- a-Si27.6Ta8.3O40.4N23.7: r2SCAN (remark: a learned potential made the glass) formation energy -2.106 eV/atom
- amorphous Al43Y27Si16Ta14 oxide: r2SCAN (remark: a learned potential made the glass) formation energy -3.250 eV/atom
- amorphous Al70Ta19Si11 oxide: r2SCAN (remark: a learned potential made the glass) formation energy -3.048 eV/atom
- amorphous Al62Si31Ta7 oxide: r2SCAN (remark: a learned potential made the glass) formation energy -3.028 eV/atom